We ran r2SCAN meta-GGA on the (100) surface of Sr3Ge2N2 in P21/m (ending in Ge over Sr) and found that its workfunction is 3.03 eV. We ran r2SCAN meta-GGA on the (100) surface of Nb6VPt in I4/mmm (11.4 Å film) and found that its workfunction is 4.42 eV.